At the r²SCAN level, ordered Cs1.5Na1.5Bi in P3m1, no. 156 shows an energy of formation of -0.5 eV/atom.
At the PET-OMat-S (machine-learned potential) level, YScZn4 intermetallic in C2/m, no. 12 shows an energy of formation of -0.2 eV/atom.
At the r2SCAN+U+rVV10 level, sodium thallium manganese bromide (NaTl2MnBr6) in P-1, no. 2 shows an energy of formation of -1.1 eV/atom.
At the r2SCAN+rVV10 level, cesium erbium protactinium sulfide (Cs2Er2PaS6) in C2/m, no. 12 shows an energy of formation of -2.1 eV/atom.